Computed values

Q: What does DFT (r2SCAN) give for the (100) surface plane of tetragonal ZnIn2GeN4 (No. 121) (slab thickness = 9.5 Å)?
A: The average nearest-neighbour interatomic distance is 1.933 Å, the film thickness measured between the outermost atomic centers is 9.080 Å and the shortest nearest-neighbor distance is 1.826 Å.